DFT results

compound, space group, theory, result
Mg3IrIn3Ge2, No. 189, r²SCAN, C11 112 GPa; C12 55.1 GPa; C13 57.7 GPa; C33 86.8 GPa; C44 24.4 GPa
CaAsS3, No. 14, r²SCAN, C11 56.3 GPa; C12 23.7 GPa; C13 20.4 GPa; C22 58.4 GPa; C23 28.5 GPa; C33 44.0 GPa
Y6Rh2In, No. 71, r²SCAN, C44 33.0 GPa; C55 26.1 GPa; C66 25.2 GPa
Mg3Ag2Ga2, Immm, r²SCAN, C11 86.5 GPa; C12 35.9 GPa; C13 35.6 GPa; C22 133 GPa; C23 59.1 GPa; C33 130 GPa
Ba5Cd2Sb5F, Cmcm, r²SCAN+rVV10, C44 23.5 GPa; C55 35.9 GPa; C66 24.7 GPa
La3Si2O8Cl, No. 15, r²SCAN, C44 46.8 GPa; C55 47.1 GPa; C66 43.8 GPa; C15 -20.7 GPa; C25 -5.6 GPa; C35 -7.7 GPa
La8NiAu2, No. 12, r²SCAN, C46 4.0 GPa
TiV3Zn2C2, No. 156, r²SCAN, C11 315 GPa; C12 80.6 GPa; C13 97.9 GPa; C33 268 GPa; C44 98.1 GPa; C14 -3.6 GPa